Q: What does r2SCAN give for TiN3 (P4/mmm)?
A: The M_tot per f.u. is 0.00 Bohr magnetons.

Q: What does r2SCAN+rVV10 give for Pd(SeO3)2 (P21/c)?
A: The total spin moment is 0.00 μB per formula unit.